DFT results

Al1 O6 Rh2 [No. 136]
functional: DFT (r2SCAN)
energy above the convex hull: 41 meV/atom
atomization energy per atom: 5.02 eV/atom
Fermi-level density of states: 0.31 per eV per atom
unrenormalized Sommerfeld coefficient γ0: 6.66 mJ/(mol K²)
crystallographic density Dx: 6.15 g/cm3

Cu2TeS [P-4m2]
functional: DFT (r2SCAN)
energy above the convex hull: 1 meV/atom
atomization energy per atom: 3.44 eV/atom
Fermi-level density of states: 0.57 per eV per atom
unrenormalized Sommerfeld coefficient γ0: 5.36 mJ/(mol K²)
crystallographic density Dx: 5.77 g/cm3
formation enthalpy with spin-orbit coupling: -0.192 eV/atom

Ga5 Rh1 Sc2 [No. 139]
functional: DFT (r2SCAN)
energy above the convex hull: 111 meV/atom
atomization energy per atom: 4.06 eV/atom
Fermi-level density of states: 0.45 per eV per atom
unrenormalized Sommerfeld coefficient γ0: 8.48 mJ/(mol K²)
crystallographic density Dx: 6.91 g/cm3

CeCr2Si2C [P4/mmm]
functional: DFT (r2SCAN)
energy above the convex hull: 0.0 meV/atom
atomization energy per atom: 5.09 eV/atom
Fermi-level density of states: 0.75 per eV per atom
unrenormalized Sommerfeld coefficient γ0: 10.62 mJ/(mol K²)
crystallographic density Dx: 6.06 g/cm3

Ba1 Sn3 Zn1 [No. 107]
functional: DFT (r2SCAN)
energy above the convex hull: 43 meV/atom
atomization energy per atom: 3.06 eV/atom
Fermi-level density of states: 0.35 per eV per atom
unrenormalized Sommerfeld coefficient γ0: 4.10 mJ/(mol K²)
crystallographic density Dx: 6.47 g/cm3
formation enthalpy with spin-orbit coupling: -0.400 eV/atom

Ca2 Ga3 Mg1 Pt4 [No. 115]
functional: DFT (r2SCAN)
energy above the convex hull: 3 meV/atom
atomization energy per atom: 4.67 eV/atom
Fermi-level density of states: 0.35 per eV per atom
unrenormalized Sommerfeld coefficient γ0: 8.3 mJ/(mol K²)
crystallographic density Dx: 9.65 g/cm3
formation enthalpy with spin-orbit coupling: -0.926 eV/atom

Au3 Ca1 [No. 59]
functional: DFT (r2SCAN)
energy above the convex hull: 32 meV/atom
atomization energy per atom: 3.67 eV/atom
Fermi-level density of states: 0.32 per eV per atom
unrenormalized Sommerfeld coefficient γ0: 3.00 mJ/(mol K²)
crystallographic density Dx: 13.28 g/cm3
formation enthalpy with spin-orbit coupling: -0.574 eV/atom

Fe6CoIr [P4/mmm]
functional: DFT (r2SCAN)
energy above the convex hull: 10 meV/atom
atomization energy per atom: 5.12 eV/atom
Fermi-level density of states: 0.31 per eV per atom
unrenormalized Sommerfeld coefficient γ0: 5.84 mJ/(mol K²)
crystallographic density Dx: 10.06 g/cm3
formation enthalpy with spin-orbit coupling: -0.140 eV/atom